{"compound": "P2/c GdTaO4(010) on R-3m Sr2NI(0001)", "method": "r2SCAN+rVV10 with HSE06 band edges", "remark": "4f levels left out", "valence offset (film less substrate) [eV]": -2.25, "conduction offset (film less substrate) [eV]": 0.556}